{"compound": "Cs2NiFe(CN)6", "space_group": "Fm-3m", "method": "DFT (r2SCAN)", "shear modulus [GPa]": 19.8, "elastic modulus [GPa]": 53.9, "Poisson's ratio ν": 0.36, "density [g/cm³]": 3.35, "bulk modulus [GPa]": 64.9, "A^U": 5.4}